{"compound": "I5 La1 Na2", "space_group": "C2/m", "method": "DFT (r2SCAN)", "conventional cell volume [Å³]": 1390, "number of formula units Z": 4}
{"compound": "copper cobalt tin sulfide (Cu2CoSnS4)", "space_group": "I-42m", "method": "MS2", "conventional cell volume (16 atoms) [Å³]": 313.6, "volume per atom [Å³]": 19.60}
{"compound": "B4 V1 Zr2", "space_group": "Immm", "method": "DFT-PBEsol", "conventional cell volume [Å³]": 151.0, "number of atoms in the cell": 14}
{"compound": "C1 La1 Rh3", "space_group": "Pm-3m", "method": "DFT (r2SCAN)", "conventional cell volume [Å³]": 75.90, "number of atoms in the cell": 5}
{"compound": "Pb3 S4 Se1 Zn2", "space_group": "R3m", "method": "PET-OMat-S (machine-learned potential)", "remark": "doubtful: it relaxed to a cell whose proportions differ from the given one's by over 8%", "conventional cell volume (hexagonal axes, Z = 3) [Å³]": 763.2, "volume per atom [Å³]": 25.44}
{"compound": "CaPtO3", "space_group": "P63/mmc", "method": "DFT-PBEsol", "conventional cell volume [Å³]": 129.9, "number of atoms in the cell": 10}
{"compound": "Bi1 Br1 La4 O4", "space_group": "Cmmm", "method": "r2SCAN+rVV10", "conventional cell volume [Å³]": 443.2, "number of atoms in the cell": 20}
{"compound": "Na2 O9 Pb4 V2", "space_group": "C2", "method": "r2SCAN+U", "conventional cell volume (34 atoms) [Å³]": 600.8}
{"compound": "C1 Mo1 N1 Ta1", "space_group": "P-3m1", "method": "PET-MAD-S 1.6 (machine-learned potential)", "conventional cell volume [Å³]": 87.01, "number of atoms in the cell": 8}
{"compound": "Bi2 Na2 S3 Se1", "space_group": "Imm2", "method": "DFT-PBE", "conventional cell volume (16 atoms) [Å³]": 396.4}
{"compound": "alpha-cristobalite SiO2", "space_group": "P41212", "method": "DFT-PBE", "conventional cell volume (Z = 4) [Å³]": 183.4}
{"compound": "Ag1 Cu1 Pt2", "space_group": "Pmmm", "method": "EAM (force field)", "conventional cell volume [Å³]": 56.69, "number of atoms in the cell": 4, "volume per atom [Å³]": 14.17}
{"compound": "Ge1 Sb2 Se1 Te3", "space_group": "Imm2", "method": "PET-OMat-S (machine-learned potential)", "conventional cell volume [Å³]": 456.3, "number of atoms in the cell": 14}
{"compound": "Cd2 Se2 Te1 Zn1", "space_group": "I-4m2", "method": "DFT-PBEsol", "conventional cell volume (Z = 2) [Å³]": 335.8, "volume per atom [Å³]": 27.98}
{"compound": "orthorhombic antimony triselenide", "space_group": "Pnma", "method": "HSE06+D3", "conventional cell volume (Z = 4) [Å³]": 512.8}
{"compound": "C34H24Te2", "space_group": "C2/c", "method": "rVV10", "conventional cell volume (240 atoms) [Å³]": 2451}